Simulation summary

- lutetium sulfide (Lu2S3) (R-3c), T = 600 K: r²SCAN grain-interior phonon thermal conductivity parallel to a at 100 nm grain size 1.8 W m⁻¹ K⁻¹, κ_L ∥ b (within one 100 nm grain) 1.8 W m⁻¹ K⁻¹, lattice thermal conductivity along the c axis within a single 100 nm grain 2.1 W m⁻¹ K⁻¹
- MnGaTaO6 (P4_2nm), T = 300 K: r²SCAN+U grain-interior phonon thermal conductivity parallel to a at 100 nm grain size 6.2 W m⁻¹ K⁻¹, κ_L ∥ b (within one 100 nm grain) 6.2 W m⁻¹ K⁻¹, lattice thermal conductivity along the c axis within a single 100 nm grain 5.5 W m⁻¹ K⁻¹
- Ba2CoInO5 (P2_1), T = 300 K: r²SCAN+U grain-interior phonon thermal conductivity parallel to a at 100 nm grain size 3.5 W m⁻¹ K⁻¹, κ_L ∥ b (within one 100 nm grain) 1.5 W m⁻¹ K⁻¹, lattice thermal conductivity along the c axis within a single 100 nm grain 1.3 W m⁻¹ K⁻¹
- olivine-type nickel(III) phosphate, T = 600 K: r²SCAN+U grain-interior phonon thermal conductivity parallel to a at 100 nm grain size 2.7 W m⁻¹ K⁻¹, κ_L ∥ b (within one 100 nm grain) 3.0 W m⁻¹ K⁻¹, lattice thermal conductivity along the c axis within a single 100 nm grain 2.9 W m⁻¹ K⁻¹
- MnTi2SbO8 (Cmmm), T = 600 K: r²SCAN+U grain-interior phonon thermal conductivity parallel to a at 100 nm grain size 4.2 W m⁻¹ K⁻¹, κ_L ∥ b (within one 100 nm grain) 3.4 W m⁻¹ K⁻¹, lattice thermal conductivity along the c axis within a single 100 nm grain 5.5 W m⁻¹ K⁻¹
- Mn2VSe4 (C2/m), T = 300 K: r²SCAN (remark: metallic, and in good metals electrons carry most of the heat; the lattice part leaves out scattering by electrons, so may be too high) grain-interior phonon thermal conductivity parallel to a at 100 nm grain size 1.8 W m⁻¹ K⁻¹, κ_L ∥ b (within one 100 nm grain) 2.3 W m⁻¹ K⁻¹, lattice thermal conductivity along the c axis within a single 100 nm grain 1.5 W m⁻¹ K⁻¹
- InGeIrO6 (P-31c), T = 300 K: r²SCAN grain-interior phonon thermal conductivity parallel to a at 100 nm grain size 7.9 W m⁻¹ K⁻¹, κ_L ∥ b (within one 100 nm grain) 7.9 W m⁻¹ K⁻¹, lattice thermal conductivity along the c axis within a single 100 nm grain 5.5 W m⁻¹ K⁻¹
- PdGeSe3 (C2/m), at 600 K: r²SCAN+rVV10 grain-interior phonon thermal conductivity parallel to a at 100 nm grain size 0.41 W m⁻¹ K⁻¹, κ_L ∥ b (within one 100 nm grain) 7.0 W m⁻¹ K⁻¹, lattice thermal conductivity along the c axis within a single 100 nm grain 0.43 W m⁻¹ K⁻¹